Calculated properties

Compound; Symmetry; Theory; Result
HfTiSi2; C2, monoclinic; PBEsol; "volume of the conventional unit cell 125.3 Å³; number of atoms in the cell 8"
Ta3VMoC5; Cm, monoclinic; PET-OMat-S (machine-learned potential); volume of the conventional unit cell (20 atoms) 214.2 Å³
Li5ZnCu; C2; HSE12; "volume of the conventional unit cell 222.4 Å³; number of atoms in the cell 14"
Li2ZrS3; Immm, orthorhombic; r2SCAN; "volume of the conventional unit cell 213.7 Å³; number of atoms in the cell 12; volume per atom 17.81 Å³"
K2LiSb; F-43m; HSE06; "volume of the conventional unit cell 489.0 Å³; number of formula units Z 4; volume per atom 30.56 Å³"
Bi2InSe4Cl; C2/m; r²SCAN+rVV10; "volume of the conventional unit cell 418.4 Å³; number of formula units Z 2; volume per atom 26.15 Å³"
Cs2SnCl4I2; I4/mmm, tetragonal; TM; "volume of the conventional unit cell 621.4 Å³; number of atoms in the cell 18"
Ag8SeF6; R-3; r2SCAN; "volume of the conventional unit cell (hexagonal axes) 699.2 Å³; number of atoms in the cell 45; volume per atom 15.54 Å³"
Ho3P2Se; P-3m1, trigonal; r2SCAN; "volume of the conventional unit cell 136.0 Å³; number of formula units Z 1"
Sr3Fe2CmO8; Amm2, orthorhombic; r²SCAN+U; "volume of the conventional unit cell 369.9 Å³; number of atoms in the cell 28"
BaPtAuBiSb; P2_1/m, monoclinic; MS0; "volume of the conventional unit cell 257.3 Å³; number of atoms in the cell 10"
niobium disulfide; P4_2/mnm, tetragonal; SevenNet-0 (machine-learned potential); "volume of the conventional unit cell 125.7 Å³; number of atoms in the cell 6"
fcc copper; -; r2SCAN; volume of the conventional unit cell (4 atoms) 45.70 Å³
Sn3GeO8; Cmmm, orthorhombic; PBE; "volume of the conventional unit cell 284.9 Å³; number of atoms in the cell 24; volume per atom 11.87 Å³"
Cs2NaRhF6; Fm-3m, cubic; LDA+U; "volume of the conventional unit cell 611.3 Å³; number of atoms in the cell 40"
Al3V3N8; Pm, monoclinic; PET-OMat-S+D3(BJ) (machine-learned potential); "volume of the conventional unit cell 164.0 Å³; number of formula units Z 1"
KReBr6; R-3, rhombohedral; r2SCAN; "volume of the conventional unit cell (hexagonal axes) 801.8 Å³; number of formula units Z 3"
CsAuS2; Cmcm, orthorhombic; PBEsol; "volume of the conventional unit cell (Z = 4) 587.6 Å³; volume per atom 36.73 Å³"
Sr2Co2O5; Ima2, orthorhombic; B3LYP; "volume of the conventional unit cell 499.0 Å³; number of atoms in the cell 36; volume per atom 13.86 Å³"
Ta2WNi; P4/mmm, tetragonal; HSE06; volume of the conventional unit cell (4 atoms) 62.29 Å³
(KrF2)2·HF; Cm; r²SCAN+rVV10; "volume of the conventional unit cell 248.3 Å³; number of formula units Z 2"
AuGaS2; I-42d, tetragonal; r2SCAN; volume of the conventional unit cell (Z = 4) 342.9 Å³
KPt2Si2; I4/mmm, tetragonal; PBE; "volume of the conventional unit cell 196.4 Å³; number of atoms in the cell 10"
MgZnCd2Te4; Pm, monoclinic; r2SCAN; volume of the conventional unit cell (8 atoms) 265.2 Å³